First-principles data

CdBi₂ (Pnnm) (reaction: uptake_O2) was studied in the RPA on a reaction (on r2SCAN's orbitals, with some energies from r2SCAN+rVV10) (remark: from its rivals), where its −ΔE_RPA for O₂ uptake equals 5.09 eV per molecule.